[r2SCAN meta-GGA] Ca4 Mg3 Zn2 in No. 12: ρλ product along the least favorable axis = 25.3 ×10⁻¹⁶ Ω m²
[r2SCAN meta-GGA] Au1 Ga4 La2 Ni3 in No. 115: ρλ product along the least favorable axis = 22.0 ×10⁻¹⁶ Ω m²
[r2SCAN meta-GGA] SrAu2Al2 in I4/mmm: ρλ product along the least favorable axis = 13.0 ×10⁻¹⁶ Ω m²
[r2SCAN meta-GGA] NbV2 in P63/mmc: ρλ product along the least favorable axis = 19.0 ×10⁻¹⁶ Ω m²
[r2SCAN meta-GGA] Ca2 Ge3 In1 Pd4 in No. 115: ρλ product along the least favorable axis = 28.7 ×10⁻¹⁶ Ω m²
[r2SCAN meta-GGA] Ru1 Si1 Zn2 in No. 194: ρλ product along the least favorable axis = 22.7 ×10⁻¹⁶ Ω m²
[r2SCAN meta-GGA] Mg2 Mn1 N4 Sr1 in No. 31: ρλ product along the least favorable axis = 729 ×10⁻¹⁶ Ω m², spin polarisation of the current = 100 %
[r2SCAN meta-GGA] C5 Fe3 Y4 in No. 12: ρλ product along the least favorable axis = 112 ×10⁻¹⁶ Ω m²
[r2SCAN meta-GGA] NbRuRhSn in I-4m2: ρλ product along the least favorable axis = 42.7 ×10⁻¹⁶ Ω m²
[r2SCAN meta-GGA] Al1 Sc1 Zn17 in No. 160: ρλ product along the least favorable axis = 19.7 ×10⁻¹⁶ Ω m²
[r2SCAN meta-GGA] N1 O2 Sc8 in No. 164: ρλ product along the least favorable axis = 101 ×10⁻¹⁶ Ω m²
[r2SCAN meta-GGA] Ag1 Zn4 in No. 71: ρλ product along the least favorable axis = 11.8 ×10⁻¹⁶ Ω m²